{"formula": "SrCuThSe4", "sg": "P21/m", "xc": "r2SCAN+rVV10", "unit-cell volume (Z = 2) [Å³]": 346.2}
{"formula": "rhombohedral ordered In0.5Ga1.5O3", "sg": "R3", "xc": "GGA-PBE", "unit-cell volume (hexagonal axes, 30 atoms) [Å³]": 325.1}
{"formula": "tetragonal lanthanum sesquitelluride", "sg": "I-42d", "xc": "r2SCAN+rVV10", "unit-cell volume (80 atoms) [Å³]": 2700}
{"formula": "Ti", "sg": "Fm-3m", "xc": "GFN1-xTB (tight binding)", "unit-cell volume [Å³]": 73.19, "number of atoms in the cell": 4, "volume per atom [Å³]": 18.30}
{"formula": "La2PdSn", "sg": "Amm2", "xc": "r²SCAN", "unit-cell volume [Å³]": 235.0, "number of atoms in the cell": 8}
{"formula": "monoclinic C14H8S6", "sg": "P2_1/c", "xc": "PET-OMat-S+D3(BJ) (machine-learned potential)", "unit-cell volume (112 atoms) [Å³]": 1443, "volume per atom [Å³]": 12.89}
{"formula": "trigonal HgMg3S2Te2", "sg": "P3m1", "xc": "PET-OMat-S (machine-learned potential)", "unit-cell volume (8 atoms) [Å³]": 232.3}
{"formula": "IrAlF6", "sg": "R-3", "xc": "HISS", "unit-cell volume (hexagonal axes) [Å³]": 282.8, "number of formula units Z": 3, "volume per atom [Å³]": 11.78}
{"formula": "Ta6GaSb", "sg": "Pm-3", "xc": "r²SCAN", "unit-cell volume [Å³]": 142.5, "number of atoms in the cell": 8}
{"formula": "orthorhombic rubidium stannate", "sg": "Cmcm", "xc": "r²SCAN", "unit-cell volume [Å³]": 459.6, "number of atoms in the cell": 24}
{"formula": "monoclinic Ba2La2O2Se2S", "sg": "C2/m", "xc": "GGA-PBEsol", "unit-cell volume (18 atoms) [Å³]": 469.3}
{"formula": "Ba4N2HI", "sg": "R-3m", "xc": "PET-MAD-S 1.6 (machine-learned potential)", "unit-cell volume (hexagonal axes, 24 atoms) [Å³]": 666.2}